DFT results

Cu2ZnGeSe2S2 (Pmn21), electrons
functional: r2SCAN+SOC
remark: The undoped crystal's own electrons and holes change the coefficient by 10 μV/K or more up to 10¹⁸ per cm³ at 900 K, and the second set's often at heavier doping and lower temperature too. Those values hang on the gap, and on giving electrons and holes the same relaxation time. r2SCAN usually makes a gap too narrow. HSE06 gives these bands a gap of 1.45 eV
highest power factor over relaxation time (with a coefficient of at least 100 microvolt per K, 300 K): 1.4 ×10¹⁰ W/(m K² s)
highest power factor over relaxation time (with a coefficient of at least 100 microvolt per K, 600 K): 14 ×10¹⁰ W/(m K² s)

tetragonal Ba$_{4}$SrAu$_{2}$O$_{8}$ (I4/mmm), electrons
functional: r2SCAN+SOC
highest power factor over relaxation time (300 K): 5.1 ×10¹⁰ W/(m K² s)
highest power factor over relaxation time (600 K): 14 ×10¹⁰ W/(m K² s)
highest power factor over relaxation time (900 K): 24 ×10¹⁰ W/(m K² s)

tetragonal RbCaAs (P4/nmm), electrons
functional: HSE06+SOC
highest power factor over relaxation time (with a coefficient of at least 100 microvolt per K, 900 K): 10 ×10¹⁰ W/(m K² s)

monoclinic BiCdSe$_{2}$I (C2/m), electrons
functional: HSE06+SOC
highest power factor over relaxation time (300 K): 10 ×10¹⁰ W/(m K² s)
highest power factor over relaxation time (600 K): 18 ×10¹⁰ W/(m K² s)
highest power factor over relaxation time (900 K): 21 ×10¹⁰ W/(m K² s)

triclinic TaSeO$_{5}$ (P1), electrons
functional: HSE06+SOC
highest power factor over relaxation time (300 K): 8.0 ×10¹⁰ W/(m K² s)
highest power factor over relaxation time (600 K): 17 ×10¹⁰ W/(m K² s)
highest power factor over relaxation time (900 K): 22 ×10¹⁰ W/(m K² s)

orthorhombic CuInZrSe$_{2}$S (Cmcm), electrons
functional: HSE06+SOC
highest power factor over relaxation time (300 K): 21 ×10¹⁰ W/(m K² s)
highest power factor over relaxation time (600 K): 39 ×10¹⁰ W/(m K² s)
highest power factor over relaxation time (900 K): 51 ×10¹⁰ W/(m K² s)

beta-SbO$_{2}$ (C2/c), holes
functional: r2SCAN+SOC
highest power factor over relaxation time (300 K): 11 ×10¹⁰ W/(m K² s)
highest power factor over relaxation time (600 K): 22 ×10¹⁰ W/(m K² s)
highest power factor over relaxation time (900 K): 28 ×10¹⁰ W/(m K² s)

chalcopyrite CdSnP2 (I-42d), electrons
functional: r2SCAN+SOC
highest power factor over relaxation time (with a coefficient of at least 100 microvolt per K, 600 K): 2.9 ×10¹⁰ W/(m K² s)